Calculated properties

AlBeThC2 (space group P3m1, no. 156), wavelength: 633, thickness: 10 by r2SCAN, from the optical spectrum → intraband plasma frequency 4.20 eV
Pt3Ga2Al3Si (space group I-4m2) by r2SCAN, from the optical spectrum → intraband plasma frequency 7.06 eV
YLu2S4 (space group Cmmm, no. 65), wavelength: 633, thickness: 10 by PBEsol, from the optical spectrum → intraband plasma frequency 4.03 eV
SnLi3 (space group R-3m, no. 166) by r2SCAN, from the optical spectrum → intraband plasma frequency 3.57 eV
Zr2SeS2 (space group Cc, no. 9) by r2SCAN, from the optical spectrum → intraband plasma frequency 3.69 eV
CaMgIn (space group P-62m) by r2SCAN, from the optical spectrum → intraband plasma frequency 4.18 eV
BaTe6 (space group P4/mmm, no. 123) by r2SCAN+rVV10, from the optical spectrum → intraband plasma frequency 7.45 eV
Zr3YS6 (space group C2/m, no. 12) by r2SCAN, from the optical spectrum → intraband plasma frequency 3.92 eV